HSE06 predicts that ZnGeTeO6 in P312 has a volume of 10.8 Å3/atom.
r2SCAN+rVV10 predicts that V9Te8 in P1 has a volume of 22.6 Å3/atom.
r2SCAN predicts that LaPdPt2 in P4/mmm has a volume of 18.6 Å3/atom.
PBEsol predicts that Ni3PdSc4 in R-3m (under biaxial strain of -1% in the (0001) plane) has a volume of 15.7 Å3/atom.
r2SCAN+rVV10 predicts that MgHgBr4 in R-3m has a volume of 28.1 Å3/atom.
r2SCAN predicts that Ga3Nb4Y2C3 in C2/c has a volume of 15.9 Å3/atom.
PET-OMat-S+D3(BJ) (machine-learned potential) predicts that AlGa2P3 in I-4m2 (at 3 GPa) has a volume of 19.5 Å3/atom.
r2SCAN predicts that CoZnGe in P42/mmc has a volume of 14.3 Å3/atom.